According to r2SCAN meta-GGA, tetragonal Cd1 Zr2 (space group I4/mmm, tetragonal) has an optical absorption per unit volume of a small spherical particle in water between 400 and 700 nm of 15 μm²/μm³ and an optical absorption per unit volume of a small spherical particle in water between 700 and 1350 nm of 4.9 μm²/μm³.
According to r2SCAN+rVV10, HgSe2 (space group P3121) (temperature: 300) has a maximum directional lattice thermal conductivity at 300 K from the Boltzmann transport equation with r2SCAN of 1.16 W/m-K, an average lattice thermal conductivity κ$_{L}$ at 300 K without isotope scattering (Boltzmann transport equation, r2SCAN) of 0.89 W/m-K, a four-phonon contribution to the total scattering rate of heat-carrying phonons at 300 K (BTE, r2SCAN) of 15.4 %, a cutoff MFP giving half of the total lattice thermal conductivity at 300 K by the BTE with the r2SCAN meta-GGA of 22.0 nm, an aa component of the lattice thermal conductivity tensor at 300 K (BTE with r2SCAN force constants) of 0.75 W/m-K and a r2SCAN lattice thermal conductivity κ$_{L}$ in the b direction at 300 K from the phonon Boltzmann equation of 0.75 W/m-K.